First-principles data

LaCsO2 in #194 | PBEsol, harmonic, at constant volume | isochoric heat capacity at T = 298 K from harmonic lattice dynamics (DFT-PBEsol) 91.2 J/(mol K)
Co2UB2 in #139 | PBEsol, harmonic, at constant volume | isochoric heat capacity at T = 298 K from harmonic lattice dynamics (DFT-PBEsol) 102.0 J/(mol K)
Ba2YInO5 in Ima2 | PBEsol, harmonic, at constant volume | isochoric heat capacity at T = 298 K from harmonic lattice dynamics (DFT-PBEsol) 193.5 J/(mol K)
Nb5B2P in #140 | PBEsol, harmonic, at constant volume | isochoric heat capacity at T = 298 K from harmonic lattice dynamics (DFT-PBEsol) 163.2 J/(mol K)